Calculated properties

Task: estimate the DFT-PBEsol result for FeSbP [Pmn21].
Answer: volume of the conventional unit cell (Z = 2) 94.57 Å³

Q: What does DFT (LDA) give for hafnium iridium silicide (Hf3Ir4Si4) [Immm, #71]?
A: The unit cell volume (22 atoms) is 332.0 Å³ and the volume per atom is 15.09 Å³.

Task: estimate the SG4 result for Pt2SSe [P-4m2, #115].
Answer: volume of the unit cell (4 atoms) 78.60 Å³ and volume per atom 19.65 Å³

Task: estimate the MACE-MPA-0+D3(BJ) (machine-learned potential) result for Cd2OS [I-42d, #122].
Answer: volume of the conventional unit cell (Z = 4) 325.8 Å³

Task: estimate the DFT-PBEsol result for In4As3Sb [Amm2, #38].
Answer: conventional cell volume (16 atoms) 476.6 Å³

Q: What does PET-OMat-S (machine-learned potential) give for the Zr-Ga compound ZrGa2 [Cmmm, #65]?
A: The unit cell volume (12 atoms) is 216.8 Å³.

Task: estimate the DFT-r2SCAN result for cesium beryllium fluoride (CsBeF3) [Pnma, #62].
Answer: volume of the conventional unit cell (Z = 4) 365.2 Å³ and volume per atom 18.26 Å³

Q: What does DFT-r2SCAN give for potassium tribromide [R-3m, #166]?
A: The unit cell volume (hexagonal axes, 12 atoms) is 565.1 Å³ and the volume per atom is 47.09 Å³.

Q: What does PBE+U give for gadolinium aluminum germanide (Gd2AlGe2) [C2/c, #15]?
A: The unit cell volume is 440.8 Å³ and the number of atoms in the cell is 20.

Q: What does DFT-PBE give for lithium nickel hydride (LiNi3H4) [Pm-3m, #221]?
A: The cell volume is 51.00 Å³ and the number of atoms in the cell is 8.

Task: estimate the r2SCAN+D3(BJ) result for AcScTeO6 [P312].
Answer: unit cell volume (9 atoms) 131.6 Å³ and volume per atom 14.62 Å³

Task: estimate the DFT-PBEsol result for cubic perovskite lanthanum scandium oxide [Pm-3m, #221].
Answer: unit cell volume 65.21 Å³ and number of formula units Z 1

Q: What does DFT-r2SCAN give for BaZn2P2O8 [R-3, #148]?
A: The unit cell volume (hexagonal axes, Z = 3) is 474.6 Å³ and the volume per atom is 12.17 Å³.

Q: What does DFT-HSE06 give for Sn4S7O [R3m, #160]?
A: The unit cell volume (hexagonal axes, Z = 3) is 802.9 Å³.

Q: What does DFT-PBEsol give for ScAlN2 [P-4m2]?
A: The volume of the conventional unit cell is 49.22 Å³ and the number of formula units Z is 1.

Q: What does DFT-r2SCAN give for the Gd-Mn-Al compound GdMnAl4 [Pmma, #51]?
A: The unit cell volume is 214.1 Å³, the number of formula units Z is 2 and the volume per atom is 17.84 Å³.

Task: estimate the DFT-HSE06 result for double perovskite barium nickel tungstate.
Answer: unit cell volume 524.8 Å³ and number of formula units Z 4

Q: What does DFT-r2SCAN give for lithium indate [I4_1/amd, #141]?
A: The unit cell volume (Z = 4) is 174.4 Å³.

Q: What does r2SCAN+SOC give for TaW2 [P63/mmc]?
A: The cell volume (12 atoms) is 207.6 Å³.

Q: What does EAM (force field) give for the Ni-Cu-Al compound Ni2Cu2Al3 [R3m, #160] (remark: doubtful: it relaxed to a cell whose proportions differ from the given one's by over 8%)?
A: The cell volume V (hexagonal axes, 21 atoms) is 287.8 Å³.

Task: estimate the DFT-r2SCAN result for the Mn-Ga-Sn compound Mn2Ga2Sn [P-3m1, #164].
Answer: volume of the unit cell (Z = 1) 87.97 Å³ and volume per atom 17.59 Å³

Task: estimate the DFT-PBEsol result for YScC [P2/m].
Answer: unit cell volume (Z = 2) 118.8 Å³

Task: estimate the PET-OMat-S (machine-learned potential) result for the Nb-V-Tl compound Nb2V3Tl [Amm2, #38].
Answer: cell volume (12 atoms) 201.0 Å³

Task: estimate the DFT-PBEsol result for calcium lead tin oxide (CaPbSn2O6) [P4mm, #99].
Answer: unit-cell volume (Z = 1) 135.2 Å³